{"formula": "Ba₂Be₂ThO₆", "sg": "C2/m", "xc": "r2SCAN meta-GGA", "unit cell volume [Å³]": 331.5, "number of formula units Z": 2}
{"formula": "rutile germanium dioxide", "xc": "SevenNet-l3i5+D3(BJ) (machine-learned potential)", "unit cell volume (6 atoms) [Å³]": 57.40}
{"formula": "Lu₃Os", "sg": "Pnma", "xc": "r2SCAN meta-GGA", "unit cell volume (Z = 4) [Å³]": 389.4}
{"formula": "Zr₃VC₄", "sg": "Cmmm", "xc": "BLYP", "unit cell volume [Å³]": 199.7, "number of atoms in the cell": 16}